Computed values

Formula, Space group, experiment, Method, Result
Pd12CuZn3, P4/mmm, -, r2SCAN meta-GGA, energy above hull 35 meV/atom; cohesive energy 3.85 eV/atom; states at Fermi level 1.00 per eV per atom; unenhanced Sommerfeld coefficient 37.8 mJ/(mol K²); density 11.06 g/cm³
hexagonal Ca-Hg compound CaHg3, P6_3/mmc, "formation enthalpy -180 kJ/mol (298 K, Knudsen effusion mass spectrometry)", r2SCAN meta-GGA, energy above hull 0.0 meV/atom; cohesive energy 1.30 eV/atom; states at Fermi level 0.41 per eV per atom; unenhanced Sommerfeld coefficient 3.88 mJ/(mol K²); density 10.85 g/cm³; formation energy with spin-orbit coupling -0.472 eV/atom
tetragonal Zr-Mo-Al compound ZrMoAl6, P4/mmm, -, r2SCAN meta-GGA, energy above hull 27 meV/atom; cohesive energy 4.52 eV/atom; states at Fermi level 0.29 per eV per atom; unenhanced Sommerfeld coefficient 5.52 mJ/(mol K²); density 4.52 g/cm³
monoclinic K3U2ZrS6 (potassium uranium zirconium sulfide), C2/m, -, r²SCAN+rVV10, energy above hull 21 meV/atom; cohesive energy 5.03 eV/atom; states at Fermi level 0.33 per eV per atom; unenhanced Sommerfeld coefficient 9.5 mJ/(mol K²); density 4.84 g/cm³; formation energy with spin-orbit coupling -1.752 eV/atom
tetragonal Nb5GaSi2 (niobium gallium silicide), I4/mcm, -, r2SCAN meta-GGA, energy above hull 0.0 meV/atom; cohesive energy 6.20 eV/atom; states at Fermi level 0.28 per eV per atom; unenhanced Sommerfeld coefficient 5.20 mJ/(mol K²); density 7.47 g/cm³
hexagonal Al3CoNiRhZr3, P-6, -, r2SCAN meta-GGA, energy above hull 2 meV/atom; cohesive energy 5.45 eV/atom; states at Fermi level 0.51 per eV per atom; unenhanced Sommerfeld coefficient 10.71 mJ/(mol K²); density 6.54 g/cm³
Tl2AgCuSe4, I-4, -, r²SCAN+rVV10, energy above hull 20 meV/atom; cohesive energy 3.10 eV/atom; states at Fermi level 0.015 per eV per atom; unenhanced Sommerfeld coefficient 0.24 mJ/(mol K²); density 6.91 g/cm³; formation energy with spin-orbit coupling -0.240 eV/atom
monoclinic Ce3Pr2TbN6 (cerium praseodymium terbium nitride), C2/m, -, r2SCAN meta-GGA, energy above hull 10 meV/atom; states at Fermi level 0.52 per eV per atom; unenhanced Sommerfeld coefficient 14.6 mJ/(mol K²); density 7.94 g/cm³; net moment without the 4f moments of Pr and Tb 0.00 μB per formula unit